First-principles data

PBEsol predicts that germanium dioxide (I4_1/amd, no. 141) has a unit-cell volume (Z = 4) of 126.2 Å³.

MACE-MPA-0 (machine-learned potential) gives Zr5Ge (P-62m, no. 189) a unit cell volume (Z = 1) of 129.0 Å³ and a volume per atom of 21.50 Å³.

r2SCAN gives CaAg2SiSTe3 (Cm, no. 8) a unit cell volume (16 atoms) of 471.1 Å³.

r2SCAN gives Hf5Sb4 (P6_3/mcm, no. 193) a volume of the unit cell of 389.0 Å³ and a number of formula units Z of 2.

SevenNet-0 (machine-learned potential) predicts that W2NbSi6 (Fmmm) has a conventional cell volume (Z = 4) of 510.2 Å³.

PET-OMat-S (machine-learned potential) predicts that Ba2Ir2Al7In (P2/m, no. 10) has a unit cell volume of 269.0 Å³, a number of atoms in the cell of 12 and a volume per atom of 22.42 Å³.

CHGNet 0.3.0 (machine-learned potential) predicts that Fe2Si (P-3m1) has a cell volume V (6 atoms) of 64.97 Å³.

r2SCAN+rVV10 predicts that K3Ag3As2 (R-3m, no. 166) has a cell volume V (hexagonal axes) of 643.2 Å³ and a number of formula units Z of 3.

PBEsol gives LaIr5Al2 (I4/mmm) a cell volume V (Z = 2) of 245.3 Å³ and a volume per atom of 15.33 Å³.

HSE06 gives ordered PtSi0.5Ge0.5 (Pmc2_1, no. 26) a volume of the conventional unit cell of 124.9 Å³ and a number of atoms in the cell of 8.

PET-OMAD-S (machine-learned potential) predicts that Ga2SnBi2 (I4/mmm) has a cell volume V of 256.5 Å³ and a number of formula units Z of 2.

r2SCAN+rVV10 predicts that Ca2AlF7 (Pnma, no. 62) has a unit cell volume (40 atoms) of 504.0 Å³.

PBE predicts that Cd4Ca4As3PCl4 (P-6m2, no. 187) has a cell volume (Z = 1) of 461.6 Å³.

r2SCAN predicts that SiC (P-6m2) has a volume of the unit cell (Z = 1) of 17.94 Å³.

PBEsol gives Cd2HgSnS4 (Pmm2, no. 25) a conventional cell volume of 214.1 Å³ and a number of formula units Z of 1.

TPSS gives InAl2BP4 (P3m1, no. 156) a unit cell volume (Z = 1) of 157.9 Å³.

PBEsol, at 300 K with vibrations, on the crystal relaxed again in that predicts that B2 cobalt aluminide has a cell volume V of 22.74 Å³ and a number of atoms in the cell of 2.

PET-OMat-S (machine-learned potential) predicts that gallium niobate (Cmmm, no. 65) has a cell volume V of 137.2 Å³ and a number of atoms in the cell of 12.

PBEsol predicts that Ba3NP (Pm-3m, no. 221) has a unit cell volume of 149.7 Å³, a number of formula units Z of 1 and a volume per atom of 29.95 Å³.

SevenNet-l3i5 (machine-learned potential) predicts that HfTiS4 (P2_12_12, no. 18) has a unit cell volume of 247.1 Å³ and a number of formula units Z of 2.

LDA gives Ba2IrHgN (P4/mmm, no. 123) a unit cell volume (Z = 1) of 121.1 Å³ and a volume per atom of 24.21 Å³.

PET-OMat-S (machine-learned potential) predicts that V4Ni5 (I4/mmm) has a cell volume V of 212.2 Å³ and a number of formula units Z of 2.

r2SCAN+U predicts that Ga2V3O8 (C2/c, no. 15) has a cell volume V (Z = 4) of 560.0 Å³.

PBEsol gives AlGaV2O8 (Cm, no. 8) a unit cell volume (24 atoms) of 262.2 Å³.